MACE-MPA-0 (machine-learned potential) predicts that RuTiBa4O8 (space group No. 65) has a cell volume (Z = 2) of 445.1 Å³. rev-vdW-DF2 predicts that AsI3 (space group No. 148) has a cell volume (hexagonal axes, 24 atoms) of 882.9 Å³. SevenNet-l3i5 (machine-learned potential) predicts that NbLaO4 (space group No. 13) has a cell volume (Z = 2) of 169.2 Å³ and a volume per atom of 14.10 Å³. r2SCAN meta-GGA gives CuAl5 (space group P4/mmm) a cell volume (Z = 1) of 90.16 Å³ and a volume per atom of 15.03 Å³.